First-principles data

Pd12AuSn3 [P4/mmm], neutral Sn-site vacancy (site 1 of 2), 32-site supercell, all Δμ = 0 relative to the elemental phases by r2SCAN+SOC (remark: doubtful: it includes the strain energy of another functional's geometry) => energy of formation 3.23 eV
Be12Au [I4/mmm], neutral Be-site vacancy (site 2 of 3), gold-rich, 52 atoms/cell by r2SCAN => energy of formation 0.17 eV
AgRhSnS4 [Imma], neutral S-on-Rh antisite, 28-atom cell, from the pure elements by HSE06 (remark: doubtful: it includes the strain energy of another functional's geometry) => energy of formation 5.30 eV
CaLa2Si2 [P4/mbm], neutral Si vacancy, 30-atom cell, from the pure elements by HSE06 (remark: doubtful: it includes the strain energy of another functional's geometry) => energy of formation 2.40 eV
Ti2CoAl2 [I4mm], neutral Al vacancy (12-fold site), 25-atom cell, from the pure elements by r2SCAN+rVV10 => energy of formation 3.16 eV
BiIn3S6 [P21/m], neutral S vacancy, site 2e at 0.15 0.25 0.11, S-rich by r2SCAN+rVV10 => energy of formation 1.88 eV
PbCdSe2 [R3m], neutral Pb-site vacancy, 28-site supercell, all Δμ = 0 relative to the elemental phases by r2SCAN+rVV10+SOC (remark: doubtful) => energy of formation 2.43 eV
L12 MnPt3 [Pm-3m], neutral Pt vacancy, Pt-rich by r2SCAN => energy of formation 1.83 eV
NiSeO4 [Cmcm], neutral O vacancy, O-rich by r2SCAN+U => energy of formation 0.96 eV
SrMn2Sb2 [P-3m1], neutral Sb vacancy, Sb-rich by r2SCAN+rVV10 => energy of formation 3.74 eV
Fe5Si3 [P63/mcm], neutral Fe-site vacancy, 4d position, fractional coordinates 1/3, 2/3, 0, iron-rich environment by r2SCAN (remark: Another defect let the crystal relax to a form that is 3 meV per atom lower, so the crystal may be unstable, though in a metal so small a gain may come from the sampling of k-points) => energy of formation 1.03 eV
Y8Si3Te4Se [R-3m], neutral C in an interstitial position, 32-site supercell, all Δμ = 0 relative to the elemental phases by r2SCAN => energy of formation 1.88 eV
ZnAl2Se4 [I-4], neutral Zn vacancy, Zn-rich by r2SCAN+rVV10 => energy of formation 3.79 eV
GaAl7As4Sb4 [R3m], neutral As-site vacancy (site 1 of 4), 48-site supercell, all Δμ = 0 relative to the elemental phases by r2SCAN+D3(BJ)-ATM (remark: doubtful: it includes the strain energy of another functional's geometry) => energy of formation 4.67 eV
BaNd2Mn2O7 [I4/mmm], neutral O-site vacancy, 2b position, fractional coordinates (0, 0, 0.5), oxygen-rich conditions by r2SCAN+U => energy of formation 3.75 eV
TaOI2, neutral Ta-site vacancy in a sheet, 32-site supercell, all Δμ = 0 relative to the elemental phases by PBEsol (remark: doubtful: the cell isn't fully relaxed) => energy of formation 5.78 eV